Computed values

compound, symmetry, method, cell volume V (Z = 1) [Å³]
BaMg₂(PO₄)₂, No. 150, r²SCAN, 199.0